First-principles data

Q: What does optB88-vdW give for CdAgPt2In2 (P-4m2)?
A: The volume of the conventional unit cell (Z = 1) is 134.0 Å³.

Q: What does r²SCAN give for Co2Fe4O9 (P-3c1)?
A: The volume of the conventional unit cell is 285.0 Å³ and the number of formula units Z is 2.

Q: What does r²SCAN give for lanthanum beryllium titanium nitride (LaBeTiN3) (#11)?
A: The volume of the conventional unit cell (Z = 2) is 140.8 Å³ and the volume per atom is 11.73 Å³.

Task: estimate the r2SCAN+rVV10 result for Co2SbSiY (#107).
Answer: volume of the conventional unit cell (10 atoms) 166.8 Å³